DFT results

fluorite-type PtIn$_{2}$ / SevenNet-l3i5 (machine-learned potential) / unit cell volume (Z = 4): 272.6 Å³
Hg$_{6}$Se$_{5}$S (space group C2, No. 5) / DFT-LDA / unit cell volume (Z = 2): 571.7 Å³ / volume per atom: 23.82 Å³
MoSn$_{2}$SSe$_{5}$ (space group P3m1, No. 156) / r2SCAN+rVV10 / unit cell volume: 215.3 Å³ / number of atoms in the cell: 9
Co-Ir compound CoIr (space group Pmmn, No. 59) / r²SCAN / unit cell volume: 50.80 Å³ / number of atoms in the cell: 4
strontium scandium niobium oxide (SrSc$_{2}$NbO$_{6}$) (space group R32, No. 155) / DFT-LDA / unit cell volume (hexagonal axes, 30 atoms): 362.1 Å³
Pb4TeSSe2 (space group No. 99) / GGA-PBEsol / unit cell volume: 234.3 Å³ / number of formula units Z: 1
RuIr4 (space group R-3m) / SevenNet-l3i5 (machine-learned potential) / unit cell volume (hexagonal axes): 215.8 Å³ / number of atoms in the cell: 15
tungsten phosphide (WP$_{4}$) (space group C2/c, No. 15) / r²SCAN / unit cell volume (20 atoms): 325.6 Å³ / volume per atom: 16.28 Å³
Ge$_{2}$VSbTe$_{5}$ (space group P3m1, No. 156) / DFT-LDA / unit cell volume (Z = 1): 238.9 Å³
TiNbCl6 (space group Fm-3m) / GGA-PBEsol / unit cell volume: 863.4 Å³ / number of formula units Z: 4
thortveitite-type Mg2As2O7 (space group C2/m) / CHGNet 0.3.0 (machine-learned potential) / unit cell volume: 271.1 Å³ / number of formula units Z: 2
rock-salt AgI / HSE / unit cell volume: 233.4 Å³ / number of atoms in the cell: 8 / volume per atom: 29.18 Å³